Calculated properties

- P-3m1 Mg3Nb6O11(10-10) on I4/mcm BaTe2(101): r²SCAN+rVV10 work of separation 1.48 J/m², shortest distance across 2.60 Å, interface dipole -0.60 eV
- Fm-3m TiN(100) covered by Immm V3B4(110), fit 2: r²SCAN+rVV10 work of separation 3.65 J/m², shortest distance across 2.04 Å, contact potential 1.95 eV
- Fm-3m CaF2(111) covered by I4/mmm ZrAl3(001): r²SCAN+rVV10 (remark: this method failed a lab check: work of separation) work of separation 0.49 J/m²
- Fm-3m MgSe(100) on R-3m CdCN2(01-12): r²SCAN+rVV10 work of separation 0.579 J/m², shortest distance across 2.23 Å, interface dipole 1.02 eV